Simulation summary

Within r2SCAN+rVV10, Fd-3m ZrMo2(110) deposited on F-43m BP(110) is found to have a smallest cross-interface atomic separation of 2.17 Å and an interface dipole Δ of -0.98 eV.
Within r2SCAN meta-GGA, CrInPt2 (space group #123) ((001)-plane biaxial strain: -1.2%) is found to have an ε_⊥ (normal to the (001) plane) of 1.393 %.
Within r2SCAN meta-GGA, Y4Ag3Au2 (space group P-3m1) is found to have a N(E_F) of 0.71 per eV per atom.
Within r2SCAN meta-GGA, AlCuNiTi (space group #216) is found to have an average DOS within approximately ±0.2 eV of the Fermi level of 0.481 states/eV per atom and an average Fermi velocity of 3.301 10⁵ m/s.
PtTiO4 (space group I41md) was studied in r2SCAN meta-GGA, where its density of states effective mass for electrons equals 1.6 m0, its electron effective density of states (Nc) at 300 K equals 5.2e+19 cm^-3, its energy separation to the next conduction band equals 0.25 eV, its m_h equals 1.6 m0, its m*_DOS,h equals 2.4 m0 and its 300 K effective density of valence-band states N_V equals 9.2e+19 cm^-3.
CuS3V (space group #62) was studied in r2SCAN meta-GGA, where its ΔH_f equals -0.73 eV atom⁻¹.
Neutral v_{Ir} in Al9Cu2Ir (space group #123) (48-atom host supercell) was studied in HISS, where its average DOS within approximately ±0.4 eV of the Fermi level equals 0.271 states/eV per atom.
Ga6Al2N5P3 (space group Pm) was studied in WC, where its calculated energy separation between the highest filled and lowest empty states equals 0.080 eV.
C8H5F3N2O (space group #2) was studied in HSE06 hybrid DFT, where its calculated energy gap equals 3.36 eV.
alluaudite-like In2Na3O12P3 was studied in r2SCAN meta-GGA, where its C11 equals 139 GPa, its C12 equals 42.2 GPa, its C13 equals 64.7 GPa, its C22 equals 173 GPa, its C23 equals 53.8 GPa and its C33 equals 173 GPa.
Within r2SCAN meta-GGA, La4PdZn3 (space group P4/mmm) is found to have a wavelength of the dip in R(λ) of 600 nm and a dip reflectance of 56 %.
Within CAM-B3LYP, B3CsGeO7 (space group #33) (based on the r2SCAN crystal structure) is found to have a calculated minimum direct band gap of 9.90 eV. In the lab, it shows a band gap of 5.76 eV.
Within r2SCAN with HSE06 band edges, NiBi2 on an AlN(10-10) substrate (remark: this method failed its lab check) is found to have an electron injection barrier of 2.97 eV and a hole injection barrier of 2.63 eV.
Within DFT (PBEsol), CaTaNO2 (space group P4mm) is found to have a static dielectric constant of 32.6.
Within r2SCAN meta-GGA, MnCr2Se2S2 (space group F-43m) is found to have an energy above the hull (EAH) of 11 meV atom⁻¹, an E_coh of 4.02 eV atom⁻¹ and a crystal density of 4.53 g/cm³.
α-CN2Sr (space group #62) was studied in r2SCAN meta-GGA, where its average phonon frequency of the Sr atoms equals 128 cm-1, its average phonon frequency of the C atoms equals 849 cm-1 and its average phonon frequency of the N atoms equals 544 cm-1.
CrTe4Ti (space group #10) was studied in r2SCAN+rVV10, where its product of resistivity and electron mean free path along the least favourable axis equals 80.4 ×10⁻¹⁶ Ω m².
CsKLi2Se4Zr (space group #3) (uniaxially strained by -3% along [100], zero transverse strain) was studied in GLLB-SC, where its calculated minimum direct band gap equals 4.268 eV.
Within r2SCAN meta-GGA, Cr3FeMo2 (space group #166) (+1.5% uniaxial deformation along [11-20]) is found to have a wavenumber of the lowest-lying optical phonon at the Brillouin zone centre (negative if imaginary) of 119.2 cm-1.
HfPd6Ge (space group Cmmm) was studied in r2SCAN meta-GGA, where its imaginary part of the interband dielectric function at 0.5 eV equals 28, its imaginary part of the interband dielectric function at 0.75 eV equals 26, its imaginary part of the interband dielectric function at 1 eV equals 30, its imaginary part of the interband dielectric function at 1.25 eV equals 29, its imaginary part of the interband dielectric function at 1.5 eV equals 39 and its imaginary part of the interband dielectric function at 2 eV equals 28.
Within r2SCAN meta-GGA, MoTa6W2 (space group #12) is found to have a nearest-neighbour bond length d(Ta–W) of 2.76 Å and a nearest-neighbour bond length d(Ta–Mo) of 2.78 Å.
Pd2RuSe2 (space group #72) was studied in r2SCAN meta-GGA, where its mean Bader charge on palladium atoms equals 0.08 e, its mean Bader charge on ruthenium atoms equals 0.22 e and its mean Bader charge on selenium atoms equals -0.19 e.
MgZn (space group Pmma) was studied in r2SCAN meta-GGA, where its magnitude of e²qQ/h at the Zn site equals 3.74 MHz and its highest zero-field quadrupole resonance frequency of the Zn nuclei equals 1.09 MHz.
Cu2O2Sr (space group #141) was studied in vdW-DF3-opt2, where its ΔH_f equals -1.53 eV atom⁻¹.